DFT-r2SCAN run on Y6As2TeS3 [No. 12] finished: mean Bader basin volume (Y) = 15.8 Å³, mean Bader basin volume (As) = 33.0 Å³, mean Bader basin volume (Te) = 37.1 Å³, mean Bader basin volume (S) = 28.5 Å³